First-principles data

DFT-PBE run on (001) Mg₂ZnO₃ surface [Immm], 18.1 Å film finished: VBM depth below vacuum = 4.41 eV